1. CdIBr in #156: r2SCAN+rVV10 total magnetic moment per atom 0.0 Bohr magnetons per atom
2. Sc$_3$IrC$_4$ in #12: r2SCAN total magnetic moment per atom 0.0 Bohr magnetons per atom
3. cubic CsSnI3 in Pm-3m: r2SCAN+rVV10 total magnetic moment per atom 0.0 Bohr magnetons per atom
4. stannite copper cobalt tin selenide: r2SCAN+rVV10 total magnetic moment per atom 0.0 Bohr magnetons per atom
5. BiSc2O2 in I4/mmm: r2SCAN+rVV10 total magnetic moment per atom 0.0 Bohr magnetons per atom
6. Ba$_3$FeTe$_4$Br in #140: PBE total magnetic moment per atom 0.0 Bohr magnetons per atom
7. NaSrBi in #194: r2SCAN+rVV10 total magnetic moment per atom 0.0 Bohr magnetons per atom
8. YFeCo$_4$ in #65: r2SCAN total magnetic moment per atom 1.5 Bohr magnetons per atom
9. AcGaO3 in Pm-3m: r2SCANh total magnetic moment per atom 0.0 Bohr magnetons per atom
10. K2NiF4-type Rb$_2$MgF$_4$: r2SCAN+rVV10 total magnetic moment per atom 0.0 Bohr magnetons per atom
11. K2PtF6 in Pnma: r2SCAN+rVV10 total magnetic moment per atom 0.0 Bohr magnetons per atom
12. NaPb$_3$Bi in #107: r2SCAN total magnetic moment per atom 0.0 Bohr magnetons per atom
13. Hg4CdO4 in C2/m: r2SCAN+rVV10 total magnetic moment per atom 0.0 Bohr magnetons per atom
14. La$_2$CCl in #194: r2SCAN total magnetic moment per atom 0.0 Bohr magnetons per atom
15. Sc$_2$Al$_6$H in #44: r2SCAN total magnetic moment per atom 0.0 Bohr magnetons per atom
16. RbSrAs in #187: r2SCAN+rVV10 total magnetic moment per atom 0.0 Bohr magnetons per atom